Nb5Ta4Ti (P4/mmm, #123) by r2SCAN => n(Ti 3d) per atom summed over filled states 2.8, normalized first moment of the occupied Ti 3d projected density of states about EF -1.18 eV, n(Ta 5d) per atom summed over filled states 4.0, normalized first moment of the occupied Ta 5d projected density of states about EF -1.66 eV, n(Nb 4d) per atom summed over filled states 4.3, normalized first moment of the occupied Nb 4d projected density of states about EF -1.68 eV